DFT results

According to r2SCAN meta-GGA, BMgO4Y [Pnma] has an average self-force constant of Y of 291 N/m, an average self-force constant of Mg of 137 N/m, an average self-force constant of B of 600 N/m and an average self-force constant of O of 283 N/m. At the r2SCAN+U level, CaFeSiO4·H2O [Cc] shows a V_zz(Ca) of 1.35 ×10²¹ V/m², a Ca quadrupolar asymmetry parameter η_Q of 0.89, a Ca quadrupolar coupling magnitude of 1.33 MHz, a Ca NQR frequency ν_NQR (highest line) of 0.262 MHz, a V_zz(Fe) of 15.0 ×10²¹ V/m² and a Fe quadrupolar asymmetry parameter η_Q of 0.38. At the r2SCAN meta-GGA level, the (110) surface of Y3Ir2 [I4/mcm] (ending in 2 Ir (out of YIr2) over 4 Y, 4 Y and Y8Ir10) shows a vacuum work function of 3.1 eV. At the r2SCAN meta-GGA level, Co4S8Zn [F-43m] shows a Bader partial charge averaged over Zn sites of 0.92 e, a Bader partial charge averaged over Co sites of 0.79 e and a Bader partial charge averaged over S sites of -0.51 e. According to r2SCAN meta-GGA, BaPd5Sn3 [Cmcm] has an interband part of Im ε(ω) at a photon energy of 3 eV of 7.8 and an interband part of Im ε(ω) at a photon energy of 5 eV of 5.5. According to r2SCAN+rVV10, Ga2Se2SrTe2 [Cccm] has a density of 5.08 g/cm3, an energy above the convex hull of competing phases of 30 meV atom⁻¹ and a cohesion energy of 3.66 eV atom⁻¹. At the r2SCAN+rVV10 level, RuOCl2 [Immm] shows a total magnetic moment per atom of 0.0 Bohr magnetons per atom. According to r2SCAN with HSE06 band edges, a F substitutional on O in ordered Cd0.25Zn0.75O [Pmn2_1] (Wyckoff site 2a, (x, y, z) = (0, 0.8, 0.13), atomic chemical potentials minimizing the defect formation energy) (remark: further charges may be stable) has a defect formation energy at the valence band maximum (q = +1) of -1.57 eV.